Calculated properties

compound & space group & functional & shear modulus [GPa] & Young's modulus [GPa] & Poisson ratio & density [g/cm³] & hydrostatic bulk modulus [GPa] & universal anisotropy index \\
\hline
W3TeO12 & P1 & r2SCAN meta-GGA & 77.1 & 165 & 0.07 & 7.16 & 55.2 & 1.1 \\